Calculations on hexagonal S6 Sn1 Ta3 (P63/mcm) with r²SCAN yield a cell volume (Z = 2) of 423.4 Å³.
With r²SCAN, we obtain for rhombohedral Ga1 N1 Ti3 (R-3m) a conventional cell volume (hexagonal axes) of 206.5 Å³ and a number of atoms in the cell of 15.
Calculations on Rb2Mn3S4 (Ibam) with PBE yield a unit cell volume (Z = 4) of 870.8 Å³.
With EAM (force field), we obtain for tetragonal Al1 Au1 Ta2 (I4/mmm) (remark: doubtful: it relaxed to a cell whose proportions differ from the given one's by over 8%) a volume of the conventional unit cell (Z = 2) of 141.4 Å³.
With PBEsol, we obtain for Ba2LaRuO6 (P-1) a unit cell volume (Z = 1) of 154.0 Å³ and a volume per atom of 15.40 Å³.
Calculations on GaAlAsSb (R3m) with SevenNet-l3i5+D3(BJ) (machine-learned potential) yield a volume of the conventional unit cell (hexagonal axes) of 305.2 Å³ and a number of formula units Z of 3.
With r²SCAN, we obtain for tetragonal C1 N4 Th2 (I4/mmm) a unit-cell volume of 230.7 Å³, a number of formula units Z of 2 and a volume per atom of 16.48 Å³.
With r²SCAN, we obtain for Ti4W2In3C3 (C2/c) a volume of the conventional unit cell (Z = 4) of 703.2 Å³.
Calculations on WC-type NbN with r²SCAN yield a cell volume V (2 atoms) of 21.72 Å³ and a volume per atom of 10.86 Å³.
With r²SCAN, we obtain for ScAl5As5Se (P1) a volume of the conventional unit cell (Z = 1) of 226.2 Å³ and a volume per atom of 18.85 Å³.
Calculations on rhombohedral Bi2 Ir1 Li1 O6 (R3) with TM yield a unit cell volume (hexagonal axes) of 369.3 Å³ and a number of formula units Z of 3.
Calculations on rhombohedral Hf1 Sn3 Te8 (R-3m) with MACE-MPA-0 (machine-learned potential) yield a unit-cell volume (hexagonal axes) of 1252 Å³ and a number of atoms in the cell of 36.
With LDA, we obtain for Au a cell volume V (4 atoms) of 66.60 Å³.
Calculations on rhombohedral As1 Ga2 Sb1 (R3m) with PBE yield a volume of the unit cell (hexagonal axes, 24 atoms) of 655.1 Å³.
Calculations on Rh3SnBi2 (P6/mmm) with r2SCAN+rVV10 yield a unit cell volume (6 atoms) of 123.8 Å³.
Calculations on orthorhombic Ag1 In1 La2 (Pmm2) with r²SCAN yield a volume of the conventional unit cell (4 atoms) of 114.5 Å³.
Calculations on triclinic As1 F6 Li3 (P-1) with r²SCAN yield a unit cell volume of 227.6 Å³ and a number of formula units Z of 2.
With SevenNet-0 (machine-learned potential), we obtain for rhombohedral S1 Sn2 Te1 (R-3m) a cell volume V (hexagonal axes) of 343.8 Å³ and a number of atoms in the cell of 12.
With PBEsol, we obtain for triclinic Ge3 Pb1 Si2 (P1) a cell volume V of 145.5 Å³ and a number of formula units Z of 1.
With r2SCAN+U, we obtain for monoclinic Mg1 O8 V4 (C2) a unit cell volume of 290.9 Å³ and a number of atoms in the cell of 26.
Calculations on trigonal S2 Se2 Sn1 Ti1 (P3m1) with PBE+D3(BJ) yield a unit-cell volume of 133.1 Å³ and a number of formula units Z of 1.
Calculations on tetragonal As1 La1 Sc1 (P4/nmm) with LAK yield a unit cell volume of 155.7 Å³ and a number of atoms in the cell of 6.
With r2SCAN+rVV10, we obtain for GaSnSbSe5 (P21/m) a unit cell volume (16 atoms) of 455.2 Å³ and a volume per atom of 28.45 Å³.
With HSE12s, we obtain for monoclinic As2 Ga1 In3 P1 Sb1 (Cm) a unit cell volume (16 atoms) of 440.5 Å³.